Computed values

r²SCAN gives SrIr3Sn2 (P6/mmm) a resistivity times mean free path along worst axis of 36.4 ×10⁻¹⁶ Ω m². r²SCAN gives La2Rh4Sb3Sn (P-4m2, No. 115) a resistivity times mean free path along worst axis of 36.6 ×10⁻¹⁶ Ω m² and a spin polarisation of current of 12 %. r²SCAN gives GaInPt (P-62m, No. 189) a resistivity times mean free path along worst axis of 13.9 ×10⁻¹⁶ Ω m². r²SCAN predicts that Ca2AgAl6 (C2/m) has a resistivity times mean free path along worst axis of 19.5 ×10⁻¹⁶ Ω m².